## CsInP2S7 (space group C2)
HSE results
magnetic moment: 0.00 μB/formula unit

## TlPb3 (space group Pm-3m)
r²SCAN results
magnetic moment: 0.00 μB/formula unit

## CoNiTi2O6 (space group R3)
r²SCAN+rVV10 results
remark: not the ground state
magnetic moment: 5.0 μB/formula unit

## KCu3S2 (space group C2/m)
r²SCAN results
magnetic moment: 0.00 μB/formula unit

## Y9AcN10 (space group P4/nmm)
r²SCAN results
magnetic moment: 0.00 μB/formula unit

## K3LaIrO6 (space group R-3c)
r²SCANh results
magnetic moment: 0.00 μB/formula unit

## CsTi2W5Bi (space group P4/nmm)
r²SCAN+rVV10 results
magnetic moment: 0.00 μB/formula unit

## Rb2MnSnSe4 (space group Fddd)
r²SCAN+rVV10 results
magnetic moment: 0.00 μB/formula unit